| Compound | Space group | Theory | Calculated band gap with spin-orbit coupling [eV] |
|---|---|---|---|
| BaLaBi | I4/mmm | r²SCAN+rVV10 | 0.00 |
| Y2IrTe | R-3m, rhombohedral | r²SCAN+rVV10 | 0.00 |